Simulation summary

Within r2SCAN meta-GGA, clinobarylite (BaBe₂Si₂O₇) is found to have an upper bound on the polarization switching barrier of 162 meV atom⁻¹, a polar double-well depth (upper bound) of 162 meV atom⁻¹, an upper bound on the theoretical polarization switching field of 405 MV/cm and an energy of the nonpolar reference structure relative to the polar phase of 162 meV atom⁻¹.